Computed values

| Compound | Space group | System | Functional | Remark | Result |
|---|---|---|---|---|---|
| ordered Ta$_{0.5}$Nb$_{0.5}$Ir | P4/mmm | - | r2SCAN meta-GGA | - | formation energy -0.62 eV per atom |
| BaSnSeS | P6$_3$mc | - | r²SCAN and r²SCAN+rVV10 | - | highest polar longitudinal frequency 330 cm-1 |
| In$_{0.625}$Ga$_{0.375}$As$_{0.1875}$P$_{0.8125}$/InP heterojunction (substrate: InP(001)) | - | - | HSE06 with spin–orbit coupling | - | electron barrier from the first layer into the second -0.018 eV; hole barrier from the first layer into the second 0.210 eV; calculated first layer's gap 1.192 eV; calculated second layer's gap 1.384 eV |
| Cs$_3$In$_2$I$_5$Br$_2$ | I4/mmm | - | r²SCAN+rVV10 | - | mean Bader basin volume (Cs) 42.7 Å³; mean Bader basin volume (In) 20.7 Å³; mean Bader basin volume (I) 49.4 Å³; mean Bader basin volume (Br) 48.0 Å³ |
| TiV$_4$ | P4$_2$/mnm | - | r2SCAN meta-GGA | - | electrons per atom (filled shells, Ti 3d) 3.0; band centre from the Fermi level (filled shells, Ti 3d) -1.12 eV; electrons per atom (filled shells, V 3d) 4.0; band centre from the Fermi level (filled shells, V 3d) -1.32 eV |
| CaYMgZn | F-43m | - | r2SCAN meta-GGA | - | colour CIELAB (L*) 75; colour CIELAB (a*) 0.00; colour CIELAB (b*) -2; colour CIELAB (C*) 2 |
| MnCoSi2 | P21 | - | r²SCAN with spin–orbit coupling | - | orbital moments (spins along b, Co) 0.018 μB |
| BaNi2Zn | R-3m | - | r2SCAN meta-GGA | - | interband ε2 (0.5 eV) 23; interband ε2 (0.75 eV) 20; interband ε2 (1 eV) 16; interband ε2 (1.25 eV) 15; interband ε2 (1.5 eV) 18; interband ε2 (2 eV) 14 |
| KTlO$_2$ | P-3m1 | - | MS2 | - | electron effective mass 0.31 electron masses |
| ordered Mg$_{0.4}$Cd$_{0.6}$Se | I-4m2 | under biaxial strain of +0.5% in the (001) plane | r2SCAN meta-GGA | - | static dielectric constant 8.5 |
| HfTiPd | P4/nmm | - | r2SCAN meta-GGA | - | formation energy -0.47 eV per atom |
| Ca$_2$CdBiP | Cmc2$_1$ | - | r²SCAN+rVV10 | - | calculated band gap 0.73 eV |
| BaAgInBi2 | I-4m2 | - | r²SCAN+rVV10 | - | reflectance (450 nm) 54 %; reflectance (550 nm) 53 %; reflectance (633 nm) 49 %; reflectance (650 nm) 48 % |
| Pt$_2$Tl$_3$ | R-3c | (10-11) face | r2SCAN meta-GGA | - | work function 4.17 eV |
| SrFeAlTiN$_2$ | P2$_1$/m | - | DFT (PBEsol) | the magnetic order is undecided | magnetic moment 0.00 μB per atom |
| MgRh6Pt | C2/m | on the lattice of MgRh6Ni | DFT (PBEsol) | - | mean distance to the nearest neighbour 2.654 Å; mean distance from the Pt site to its 12 nearest neighbours 2.674 Å |